Calculated properties

When the (11-20) face of Zr5Sn3B in P6_3/mcm (Zr-terminated, with 2 Sn beneath) is calculated with r²SCAN, the work function φ is 4.30 eV.

When the (100) face of La5Sn2Bi2 in Cmce is calculated with GGA-PBEsol, the work function φ is 3.81 eV.

When a slab cut parallel to the (100) plane of ScCoC2 (with a thickness of about 12 Å) is calculated with HISS, the work function φ is 3.65 eV.

When the (111) face of CsCl-type LaHg in Pm-3m (Hg-terminated, with La beneath) is calculated with r²SCAN, the work function φ is 3.47 eV.

When the (110) face of Y8Zn2In in C2/m (d_slab = 4.8 Å) is calculated with HSE, the work function φ is 2.98 eV.

We ran r²SCAN on the (1-13) face of Ta3S5 in P1 (terminated by 2 S (out of 5 S), with 5 Ta beneath) and found that its work function φ is 5.05 eV.

When the (111) face of Heusler Co2TiGe (terminated by a half-occupied layer of Ti, with Co beneath) is calculated with r²SCAN, the work function φ is 3.22 eV.

When the (100) face of Y3SnC in Pm-3m (Y2C-terminated, with YSn beneath) is calculated with r²SCAN, the work function φ is 3.33 eV.